Simulation summary

Task: estimate the r2SCAN+rVV10 result for yttrium scandium sulfide (Y3ScS6) [No. 148].
Answer: cell volume V (hexagonal axes, Z = 6) 1458 Å³ and volume per atom 24.30 Å³

Q: What does DFT (r2SCAN) give for K2MgF4 [I4/mmm]?
A: The conventional cell volume is 205.7 Å³, the number of atoms in the cell is 14 and the volume per atom is 14.69 Å³.